{"formula": "beta-mercury(II) sulfide", "xc": "PBEsol", "volume of the conventional unit cell (Z = 4) [Å³]": 203.8, "volume per atom [Å³]": 25.48}